Compound & Symmetry & System & Functional & Result \\
\hline
Ti6Sb2S & P-62m & - & r2SCAN & R(450 nm) 49 %; R(550 nm) 52 %; R(633 nm) 61 %; R(650 nm) 62 % \\
trigonal GeO2(10-10) on rhombohedral CaPtF6(01-12) & - & - & r2SCAN+rVV10 & shortest film–substrate distance 1.87 Å \\
FeAu2Rh & I-4m2 & at 4 GPa & PBEsol & lowest optical-branch frequency at the BZ center (negative for an imaginary mode) 124.5 cm^-1 \\
SrCo(PO4)2 & P-1 & - & r2SCAN+U & formation energy per atom -2.26 eV/atom \\